Simulation summary

Compound & System & Functional & Remark & Result \\
\hline
amorphous Al0.25Hf0.125O0.625 & Ce substitutional on Al (CeAl), EF = E_VBM, μ_Ce = E(fcc Ce), μ_Al = E(fcc Al), energies per atom, average over sites & DFT-r2SCAN & the same calculation in HSE06 failed its lab check; a learned potential made the glass & formation energy (charge +1) -2.03 eV \\
yttrium fluoride & neutral F-site vacancy (VF) (on the site with bonds of Y 2.29, Y 2.30, Y 2.30 Å), orthorhombic, neutral, unpaired electrons: 1 & RPA+ on r²SCAN's orbitals & not checked against measurements & formation energy (against half a free F2 molecule) 6.94 eV \\
amorphous Si0.4N0.4O0.2 & O-on-N antisite defect (ON), averaged over sites, EF = E_VBM, relative to O2 and N2 molecules & DFT-r2SCAN & the same calculation in HSE06 failed its lab check in oxides; a learned potential made the glass; a lower structure may be missing & formation energy (charge +1) -3.00 eV; formation energy (charge 0) -0.71 eV; formation energy (charge -1) 0.71 eV \\